First-principles data

Zn (P6/mmm, hexagonal) / DFT-PBE / cell volume V (3 atoms): 46.96 Å³
AlPt$_{2}$Ta (Pmm2, orthorhombic) / r²SCAN-L / volume of the conventional unit cell: 63.33 Å³ / number of atoms in the cell: 4 / volume per atom: 15.83 Å³